Calculated properties

We ran r2SCAN on ReB2C (C2/m, monoclinic) (remark: the magnetic order is undecided) and found that its total spin moment is 0.58 μB/formula unit.
We ran MVS on BiRuBa2O6 (Fm-3m, cubic) (remark: not the ground state) and found that its magnetic moment per formula unit is 3.00 μB.
We ran r2SCAN+rVV10 on K2In2BiSb (P4/nmm) and found that its magnetic moment is 0.00 μB/formula unit.
When K2AgUSe4 (P2/m) is calculated with r2SCAN+rVV10, the magnetic moment is 0.00 μB/formula unit.
When tetragonal Mo5Si3 (I4/mcm) is calculated with B3LYP, the magnetic moment per formula unit is 0.00 μB.
When filled skutterudite LaFe4As12 (Im-3) is calculated with PBE, the net moment is 0.54 μB/formula unit.
We ran r2SCAN on Zn3YP3 (R3m, rhombohedral) and found that its magnetic moment is 0.00 μB per formula unit.
When ZnGaO5P (P21/c, monoclinic) is calculated with r2SCAN, the net magnetic moment is 0.00 μB per formula unit.
We ran r2SCAN on Be3NbN3 (P-6m2) and found that its total magnetic moment is 0.00 μB/formula unit.
We ran r2SCAN on Si3O4N2H2 (I-42m, tetragonal) and found that its total spin moment per formula unit is 0.00 μB.
When AsPO4 (Pnma) is calculated with r2SCAN+rVV10, the M_tot per f.u. is 0.00 μB.
When MnP2O7 (P-1, triclinic) is calculated with r2SCAN+U, the M_tot per f.u. is 0.00 μB.